Calculated properties

* HgPbSb in P-6m2: r2SCAN+rVV10 total magnetic moment per formula unit 0.00 μB
* rhombohedral Ba12CaAu7 in #148: r²SCAN magnetic moment 0.00 μB per formula unit